We ran r²SCAN+D4 on Zn3Al in No. 12 (+1% biaxial strain in the (010) plane) (remark: doubtful: the k-mesh, or the interpolation on it, may be too coarse) and found that its energy difference ΔE with respect to the unstrained lattice is 1.631 meV/atom and its ⟨σ_∥⟩ (tension positive) is 1.505 GPa.